K5Pb24 (No. 217) by DFT (r2SCAN) (remark: metallic, and in good metals electrons carry most of the heat) -> bulk over shear modulus 3.78, longitudinal sound speed 2.20 km/s, transverse sound speed 0.97 km/s, mean sound speed 1.10 km/s, Debye temperature 102 K, minimum lattice thermal conductivity 0.22 W/(m K)